FeGeOS (Pca21, #29), 300 K by r2SCAN meta-GGA → 50% thermal conductivity accumulation frequency at 100 nm grain size 49 1/cm, 90% thermal conductivity accumulation frequency at 100 nm grain size 158 1/cm
CaMn2O4 marokite, 600 K by r2SCAN+U → 50% thermal conductivity accumulation frequency at 100 nm grain size 112 1/cm, 90% thermal conductivity accumulation frequency at 100 nm grain size 515 1/cm
alpha-Bi(SeO3)Cl, 300 K by r2SCAN meta-GGA → 50% thermal conductivity accumulation frequency at 100 nm grain size 32 1/cm, 90% thermal conductivity accumulation frequency at 100 nm grain size 139 1/cm
Bi2Se3 (bismuth selenide) (P21/m, #11), 300 K by r2SCAN+rVV10 → 50% thermal conductivity accumulation frequency at 100 nm grain size 26 1/cm, 90% thermal conductivity accumulation frequency at 100 nm grain size 91 1/cm
NaSrP (P-62m, #189), 300 K by r2SCAN+rVV10 → 50% thermal conductivity accumulation frequency at 100 nm grain size 67 1/cm, 90% thermal conductivity accumulation frequency at 100 nm grain size 174 1/cm
Sr3Si2As4 (C2/c, #15), 600 K by r2SCAN+rVV10 → 50% thermal conductivity accumulation frequency at 100 nm grain size 55 1/cm, 90% thermal conductivity accumulation frequency at 100 nm grain size 120 1/cm
Nd2Co(SO4)2(TeO3)2 (P-1), at 300 K by r2SCAN+U → 50% thermal conductivity accumulation frequency at 100 nm grain size 49 1/cm
ZnIn2Te2Se2 (C2, #5), 600 K by r2SCAN+rVV10 → 50% thermal conductivity accumulation frequency at 100 nm grain size 35 1/cm, 90% thermal conductivity accumulation frequency at 100 nm grain size 66 1/cm
Zr2Pt2GaSb (I-42d, #122), 300 K by r2SCAN meta-GGA → 50% thermal conductivity accumulation frequency at 100 nm grain size 77 1/cm, 90% thermal conductivity accumulation frequency at 100 nm grain size 144 1/cm
Hg2Ge2AsP3 (C2, #5), 300 K by r2SCAN meta-GGA → 50% thermal conductivity accumulation frequency at 100 nm grain size 48 1/cm, 90% thermal conductivity accumulation frequency at 100 nm grain size 140 1/cm
Mg2Pd3O8 (C2/m), at 600 K by r2SCAN meta-GGA → 50% thermal conductivity accumulation frequency at 100 nm grain size 105 1/cm, 90% thermal conductivity accumulation frequency at 100 nm grain size 220 1/cm
SrCr4Se8 (R-3m, #166), 300 K by r2SCAN+rVV10 → 50% thermal conductivity accumulation frequency at 100 nm grain size 45 1/cm, 90% thermal conductivity accumulation frequency at 100 nm grain size 104 1/cm
PtGaO4 (I41md, #109), 300 K by r2SCAN meta-GGA → 50% thermal conductivity accumulation frequency at 100 nm grain size 111 1/cm, 90% thermal conductivity accumulation frequency at 100 nm grain size 209 1/cm
CsPaOS2 (P21/m, #11), 300 K by r2SCAN+rVV10 → 50% thermal conductivity accumulation frequency at 100 nm grain size 42 1/cm, 90% thermal conductivity accumulation frequency at 100 nm grain size 223 1/cm
BaTa2O6 (barium metatantalate) (Pbam, #55), 600 K by r2SCAN meta-GGA → 50% thermal conductivity accumulation frequency at 100 nm grain size 109 1/cm, 90% thermal conductivity accumulation frequency at 100 nm grain size 404 1/cm
BaMgAsF (P4/nmm, #129), 600 K by r2SCAN meta-GGA → 50% thermal conductivity accumulation frequency at 100 nm grain size 71 1/cm, 90% thermal conductivity accumulation frequency at 100 nm grain size 243 1/cm